Calculated properties

Formula & Symmetry & Theory & E_onset (α = 10 μm⁻¹) [eV] & Reflectivity R(λ = 589 nm) [%] & n at 589 nm & Im(ñ) at 589 nm & n at 193 nm & Im(ñ) at 193 nm \\
\hline
Ga8P4As3Sb & P3m1 & DFT-r2SCAN & 2.546 & 33.83 & 3.770 & 0.186 & 1.371 & 2.821 \\
cubic RhPS & P2₁3 & mBJ & 2.304 & 43.30 & 4.849 & 0.024 & 2.015 & 2.280 \\